tetragonal Fe2AuAl3 [P4/mmm] | DFT-r2SCAN | net magnetic moment per formula unit: 0.00 μB
orthorhombic Ni4Si [Cmmm] | DFT-r2SCAN (remark: the magnetic order is undecided) | net moment: 0.93 μB per formula unit
rhombohedral SnP2Se3S3 [R3] | HSE06+D3 | total magnetic moment: 0.00 μB/formula unit
hexagonal VCoSi [P-62m] | DFT-r2SCAN | total spin moment per formula unit: 1.37 μB